r²SCAN+rVV10 predicts that LiPaTiSe4 in Imma has a convex hull distance ΔE_hull of 52 meV/atom, a cohesive energy per atom of 4.92 eV/atom, a N(EF) of 0.33 per eV per atom, a γ_band of 5.53 mJ/(mol K²), a mass per unit volume of 5.84 g/cm3 and a spin-orbit-corrected formation energy per atom of -1.473 eV/atom.
DFT (r2SCAN) predicts that Pt4Sr2YZn3 in No. 115 has a convex hull distance ΔE_hull of 74 meV/atom, a cohesive energy per atom of 4.30 eV/atom, a N(EF) of 0.48 per eV per atom, a γ_band of 11.3 mJ/(mol K²), a mass per unit volume of 9.81 g/cm3 and a spin-orbit-corrected formation energy per atom of -0.786 eV/atom.
DFT (r2SCAN) gives TiP (titanium monophosphide) in No. 194 a convex hull distance ΔE_hull of 0.0 meV/atom, a cohesive energy per atom of 5.35 eV/atom, a N(EF) of 0.39 per eV per atom, a γ_band of 1.84 mJ/(mol K²) and a mass per unit volume of 4.23 g/cm3. Experimentally, it has a density of 4.27 g/cm³ (hexagonal, theoretical density).
DFT (r2SCAN) predicts that AsPdV6 in No. 200 has a convex hull distance ΔE_hull of 54 meV/atom, a cohesive energy per atom of 4.67 eV/atom, a N(EF) of 0.92 per eV per atom, a γ_band of 17.28 mJ/(mol K²) and a mass per unit volume of 7.51 g/cm3.
DFT (r2SCAN) predicts that Ti10Sb6P in P-31m has a convex hull distance ΔE_hull of 0.0 meV/atom, a cohesive energy per atom of 4.57 eV/atom, a N(EF) of 0.59 per eV per atom, a γ_band of 23.6 mJ/(mol K²), a mass per unit volume of 6.70 g/cm3 and a spin-orbit-corrected formation energy per atom of -0.715 eV/atom.
DFT (r2SCAN) predicts that RhIr5Ga6 in Cmmm has a convex hull distance ΔE_hull of 7 meV/atom, a cohesive energy per atom of 5.32 eV/atom, a N(EF) of 0.32 per eV per atom, a γ_band of 9.0 mJ/(mol K²), a mass per unit volume of 14.86 g/cm3 and a spin-orbit-corrected formation energy per atom of -0.458 eV/atom.
DFT (r2SCAN) predicts that AgAu2Mg8 in No. 12 has a convex hull distance ΔE_hull of 94 meV/atom, a cohesive energy per atom of 2.39 eV/atom, a N(EF) of 0.32 per eV per atom, a γ_band of 8.4 mJ/(mol K²), a mass per unit volume of 5.03 g/cm3 and a spin-orbit-corrected formation energy per atom of -0.279 eV/atom.
DFT (r2SCAN) gives Si2Ta3Zr in No. 42 a convex hull distance ΔE_hull of 62 meV/atom, a cohesive energy per atom of 7.12 eV/atom, a N(EF) of 0.55 per eV per atom, a γ_band of 7.86 mJ/(mol K²), a mass per unit volume of 11.42 g/cm3 and a spin-orbit-corrected formation energy per atom of -0.643 eV/atom.